Crystal, Space group, Theory, Remark, Result
SrZr2O5, Cmme, r2SCAN, -, magnetic moment 0.00 μB/formula unit
SmBi2O4Br, P4/mmm, r²SCAN+rVV10, 4f moments left out, M_tot per f.u. 0.00 Bohr magnetons
Cu11Mg4Sn4SbPo4Te16, I-42m, r²SCAN+rVV10, -, magnetic moment 0.00 μB/formula unit
CoNiAl2, P4/mmm, PBE, -, magnetic moment 0.71 μB/formula unit
nickel trifluoride, R-3, r²SCAN+U, -, total spin moment 1.0 μB per formula unit
Rb4MgF6, R-3c, r²SCAN+rVV10, -, net magnetisation 0.00 μB per formula unit
Hf3Ir2Pt7, P4/mmm, r2SCAN, -, M_tot per f.u. 0.00 Bohr magnetons
Na8Pd9Pb3, R-3m, r2SCAN, -, magnetic moment 0.00 μB/formula unit
KCuO, I4/mmm, HSE06, -, net magnetic moment 0.00 μB/formula unit
Hf4N5, I4/m, r2SCAN, -, magnetic moment 0.00 μB per formula unit
NiTa3S6, P6322, r2SCAN, -, magnetic moment 0.00 μB/formula unit
K2TlInS4, I-42m, r2SCAN, -, total spin moment 0.00 μB/formula unit
CeMnGe, P4/nmm, PBE, -, magnetic moment 0.00 μB per formula unit
Zr5NiSb3, P63/mcm, r2SCAN, -, net magnetic moment 0.00 μB per formula unit
W3Au2Si6, Immm, r2SCAN, -, magnetic moment 0.00 μB/formula unit
Cs6Fe3Br14, P1, r²SCAN+U+rVV10, -, total spin moment per formula unit 4.00 μB
Mn2Sb, P4/nmm, LDA, not the ground state, net moment 4.44 μB/formula unit
hexagonal YGaO3, P63cm, r2SCAN, -, net moment per formula unit 0.00 μB
Cs2CoGaO4, P1, r²SCAN+rVV10, -, total magnetic moment 0.00 μB/formula unit
Ba3Ti2S6, I4/mmm, optPBE-vdW, other calculations of this phase find no net moment, magnetic moment per formula unit 0.75 μB
CrTi2HfN4, Pmmm, PBE, another spin order may be lower, magnetic moment 1.77 μB per formula unit
MgZnB2O5, P-1, r2SCAN, -, net magnetisation 0.00 μB per formula unit
YMnO4, I41/amd, PBE, -, total spin moment per formula unit 0.00 μB
BaSr2NiO4, C2/c, r²SCAN+rVV10, another spin order may be lower, net moment per formula unit 2.0 μB
FeCo2Ni, Pmm2, TPSS, another spin order may be lower, net magnetisation 6.24 μB per formula unit
Ti2Tc, P4/mmm, r2SCAN, -, net moment per formula unit 0.00 μB
TiO(SeO4), Cc, r²SCAN+rVV10, -, total spin moment 0.00 μB/formula unit
Ta2SbS4, R3m, r2SCAN, -, magnetic moment per formula unit 0.00 μB
SnV2O4, P21/c, r²SCAN+U+rVV10, -, net magnetic moment 0.00 μB/formula unit
LaB2C2, I4/mcm, r2SCAN, -, M_tot per f.u. 0.00 Bohr magnetons
Ba4ZnGaN4, I41/amd, r²SCAN+rVV10, -, magnetic moment 0.00 μB per formula unit
Ni4Cu5, I4/mmm, r2SCAN, other calculations of this phase find no net moment, total spin moment 1.71 μB/formula unit